Simulation summary

* LiSmCu2P2 (P-3m1), neutral P vacancy, P-rich: r²SCAN unrelaxed formation energy E_f 3.55 eV, change in total magnetic moment excluding 4f moments 0.0 μ_B
* ZrTi7N8 (Fm-3m), neutral N vacancy, site 8c at 0.25 0.25 0.25, N-rich: r²SCAN unrelaxed formation energy E_f 3.23 eV, total magnetic moment change ΔM 0.0 μ_B
* calcite-type ScBO3 (R-3c), neutral Sc vacancy, Sc-rich: r²SCAN unrelaxed formation energy E_f 16.11 eV, total magnetic moment change ΔM 3 μ_B
* TaMo₂B₂ (P4/mbm), neutral tantalum vacancy (V_{Ta}), at the Ta-rich extreme: r²SCAN unrelaxed formation energy E_f 2.03 eV, total magnetic moment change ΔM 0.0 μ_B
* CrP₂ (chromium diphosphide) (C2/m), neutral phosphorus vacancy (V_{P}), Wyckoff position 4i (0.4, 0, 0.1), P-rich limit: r²SCAN unrelaxed formation energy E_f 1.91 eV
* fergusonite lutetium niobate, neutral oxygen vacancy (V_{O}), at (0.25, 0.03, 0.79), Wyckoff 8f, μ_O at the O-rich limit: r²SCAN unrelaxed formation energy E_f 6.23 eV, total magnetic moment change ΔM 0.0 μ_B
* Zn₂TeSe (P4̄m2), neutral zinc vacancy (V_{Zn}), at the Zn-rich extreme: r2SCAN+rVV10 unrelaxed formation energy E_f 3.08 eV
* La₂AuP₂O (C2/m), neutral oxygen vacancy (V_{O}), at the O-rich extreme: r²SCAN unrelaxed formation energy E_f 6.57 eV
* Sc2WO6 (P42/mnm), neutral Sc vacancy, Sc-rich: r²SCAN unrelaxed formation energy E_f 15.65 eV, total magnetic moment change ΔM 1 μ_B
* La₄SiAs₂Se (P2/m), neutral arsenic vacancy (V_{As}), 1g (0.5, 0, 0.5), arsenic-rich growth: r2SCAN+rVV10 unrelaxed formation energy E_f 3.90 eV
* LaCo₄B (P6/mmm), neutral cobalt vacancy (V_{Co}), 2c position, (x, y, z) = (1/3, 2/3, 0), cobalt-rich regime: r²SCAN unrelaxed formation energy E_f 1.28 eV
* CrVO4-type thallium(III) phosphate, neutral phosphorus vacancy (V_{P}), at the P-rich extreme: r²SCAN unrelaxed formation energy E_f 15.98 eV, total magnetic moment change ΔM 1 μ_B